Computed values

r2SCAN run on Ge3Sm2Zn6 (space group P-62m) finished: 400–700 nm absorption cross section per volume of a sphere in water in the small-particle limit = 8.1 μm²/μm³, 700–1350 nm absorption cross section per volume of a sphere in water in the small-particle limit = 2.1 μm²/μm³
r2SCAN run on C2GaSZr4 (space group P-6m2) finished: 400–700 nm absorption cross section per volume of a sphere in water in the small-particle limit = 16 μm²/μm³, 700–1350 nm absorption cross section per volume of a sphere in water in the small-particle limit = 5.9 μm²/μm³
r2SCAN run on BaMg2GeSi (space group I4mm) finished: 400–700 nm absorption cross section per volume of a sphere in water in the small-particle limit = 11 μm²/μm³, 700–1350 nm absorption cross section per volume of a sphere in water in the small-particle limit = 3.0 μm²/μm³
r2SCAN run on MgPd5Au6 (space group Cmmm) finished: 400–700 nm absorption cross section per volume of a sphere in water in the small-particle limit = 20 μm²/μm³, 700–1350 nm absorption cross section per volume of a sphere in water in the small-particle limit = 5.3 μm²/μm³
r2SCAN run on AuSn (space group P21/m) finished: 400–700 nm absorption cross section per volume of a sphere in water in the small-particle limit = 10 μm²/μm³, 700–1350 nm absorption cross section per volume of a sphere in water in the small-particle limit = 1.9 μm²/μm³
r2SCAN run on AuBa2Sn (space group P4/mmm) finished: 400–700 nm absorption cross section per volume of a sphere in water in the small-particle limit = 27 μm²/μm³, 700–1350 nm absorption cross section per volume of a sphere in water in the small-particle limit = 8.6 μm²/μm³
r2SCAN run on BaMg3Sn2 (space group C2/m) finished: 400–700 nm absorption cross section per volume of a sphere in water in the small-particle limit = 11 μm²/μm³, 700–1350 nm absorption cross section per volume of a sphere in water in the small-particle limit = 3.7 μm²/μm³
r2SCAN run on CPa (space group Fm-3m) finished: 400–700 nm absorption cross section per volume of a sphere in water in the small-particle limit = 15 μm²/μm³, 700–1350 nm absorption cross section per volume of a sphere in water in the small-particle limit = 10 μm²/μm³
r2SCAN run on MgPt2Rh (space group P4/mmm) finished: 400–700 nm absorption cross section per volume of a sphere in water in the small-particle limit = 15 μm²/μm³, 700–1350 nm absorption cross section per volume of a sphere in water in the small-particle limit = 2.6 μm²/μm³
r2SCAN run on AuCuLa2 (space group Pmn21) finished: 400–700 nm absorption cross section per volume of a sphere in water in the small-particle limit = 26 μm²/μm³, 700–1350 nm absorption cross section per volume of a sphere in water in the small-particle limit = 4.7 μm²/μm³
r2SCAN run on Ba3HfIr2O9 (space group P63/mmc) finished: 400–700 nm absorption cross section per volume of a sphere in water in the small-particle limit = 5.8 μm²/μm³, 700–1350 nm absorption cross section per volume of a sphere in water in the small-particle limit = 2.8 μm²/μm³
r2SCAN run on CuYZr (space group Cmcm) finished: 400–700 nm absorption cross section per volume of a sphere in water in the small-particle limit = 17 μm²/μm³, 700–1350 nm absorption cross section per volume of a sphere in water in the small-particle limit = 5.1 μm²/μm³